Computed values

Ag3NSeO3 [R3c], Ag vacancy, in equilibrium with the phases into which the crystal would decompose | r2SCAN with HSE06 band edges | formation energy with Fermi level in mid gap -0.07 eV
Mg2TeS [P3m1], F on Te's site, in the growth that favours it most | r2SCAN+rVV10 with HSE06 band edges | formation energy with Fermi level in mid gap 0.28 eV
Sr3As4 [No. 43], O_As, 16b lattice site, (x, y, z) = (0.09, 0.33, 0.48), growth limit where this defect forms most easily | r2SCAN+rVV10 with HSE06 band edges (remark: further charges may be stable) | formation energy with Fermi level in mid gap 1.72 eV
c-trizirconium tetranitride, Ta_Zr, chemical potentials set by the host's decomposition products | r2SCAN with HSE06 band edges | formation energy with Fermi level in mid gap 0.33 eV
K2Na4Be2O5 [P42/mnm], O vacancy, site 2a at 0 0 0, in the growth that favours it most | r2SCAN with HSE06 band edges (remark: further charges may be stable) | formation energy with Fermi level in mid gap 1.35 eV
strontium magnesium molybdenum oxide (Sr2MgMoO6) [No. 87], V_Mo, optimal growth conditions for forming the defect | r2SCAN with HSE06 band edges (remark: further charges may be stable) | formation energy with Fermi level in mid gap 6.64 eV
NaCaSiO4H [No. 4], V_O, Wyckoff site 2a, (x, y, z) = (0.29, 0.69, 0.29), atomic chemical potentials minimizing the defect formation energy | r2SCAN with HSE06 band edges (remark: further charges may be stable) | formation energy with Fermi level in mid gap 2.47 eV
In4CdAs4S [No. 160], As_S, optimal growth conditions for forming the defect | r2SCAN+rVV10 with HSE06 band edges | formation energy with Fermi level in mid gap 0.34 eV
RTP (RbTiO(PO4)) [No. 33], Ga_Ti, Wyckoff site 4a, (x, y, z) = (0.25, 0.76, 0.82), atomic chemical potentials minimizing the defect formation energy | r2SCAN with HSE06 band edges | formation energy with Fermi level in mid gap 0.35 eV
BaZn2Si2O7 [Cmcm], P on Si's site, in the growth that favours it most | r2SCAN with HSE06 band edges | formation energy with Fermi level in mid gap -0.08 eV
thallium bismuth ditelluride (TlBiTe2) [No. 166], N_Te, optimal growth conditions for forming the defect | r2SCAN+rVV10 with HSE06 band edges | formation energy with Fermi level in mid gap 2.92 eV
R-diniobium pentoxide, Li_i, optimal growth conditions for forming the defect | r2SCAN with HSE06 band edges | formation energy with Fermi level in mid gap -0.69 eV